Simulation summary

Within r2SCAN, Cd2Ge2AsP3 (C2) is found to have a (∂E_g/∂T)_V at 300 K of -0.20 meV/K, a fixed-lattice el-ph contribution to ΔE_g(ZPR) of -38 meV and a vibrational correction to the static bandgap at 300 K without lattice expansion of -77 meV.